Computed values

Calculations on Na4UO2(CO3)3 [Cc] with DFT (r2SCAN) yield an elastic stiffness C44 of 11.2 GPa, an elastic stiffness C55 of 13.6 GPa, an elastic stiffness C66 of 32.8 GPa, an elastic stiffness C15 of -3.6 GPa, an elastic stiffness C25 of -3.9 GPa and an elastic stiffness C35 of -6.2 GPa.
Calculations on rhombohedral Sc7CBr12 [No. 146] with r²SCAN+rVV10 yield an elastic stiffness C15 of -0.1 GPa.
With DFT (r2SCAN), we obtain for LiAg3Ru2O6 [C2/m] an elastic stiffness C11 of 172 GPa, an elastic stiffness C12 of 61.0 GPa, an elastic stiffness C13 of 86.0 GPa, an elastic stiffness C22 of 174 GPa, an elastic stiffness C23 of 84.3 GPa and an elastic stiffness C33 of 357 GPa.
With r²SCAN+rVV10, we obtain for triclinic C32H30Ag2N4O8 [No. 2] an elastic stiffness C45 of 1.7 GPa, an elastic stiffness C46 of 0.6 GPa and an elastic stiffness C56 of -1.6 GPa.
With r²SCAN+rVV10, we obtain for triclinic C24H28Co2 [No. 2] an elastic stiffness C24 of -0.8 GPa, an elastic stiffness C25 of 1.1 GPa, an elastic stiffness C26 of 0.9 GPa, an elastic stiffness C34 of 0.3 GPa, an elastic stiffness C35 of -0.9 GPa and an elastic stiffness C36 of -0.2 GPa.
With DFT (r2SCAN), we obtain for tetragonal La3Ni4P4O2 [No. 139] an elastic stiffness C11 of 223 GPa, an elastic stiffness C12 of 52.6 GPa, an elastic stiffness C13 of 81.5 GPa, an elastic stiffness C33 of 109 GPa, an elastic stiffness C44 of 55.6 GPa and an elastic stiffness C66 of 53.5 GPa.
Calculations on tetragonal niobium cobalt arsenide Nb4Co5As5 [No. 82] with DFT (r2SCAN) yield an elastic stiffness C11 of 282 GPa, an elastic stiffness C12 of 111 GPa, an elastic stiffness C13 of 114 GPa, an elastic stiffness C33 of 292 GPa, an elastic stiffness C44 of 91.7 GPa and an elastic stiffness C66 of 84.9 GPa.
With DFT (r2SCAN), we obtain for orthorhombic Sr-In-Pb compound Sr3In4Pb [No. 63] an elastic stiffness C11 of 67.9 GPa, an elastic stiffness C12 of 24.6 GPa, an elastic stiffness C13 of 19.9 GPa, an elastic stiffness C22 of 71.7 GPa, an elastic stiffness C23 of 15.3 GPa and an elastic stiffness C33 of 70.3 GPa.